- PbCu2(SeO3)2Br2 [Cmcm]: r²SCAN+U calculated band gap E_g 1.58 eV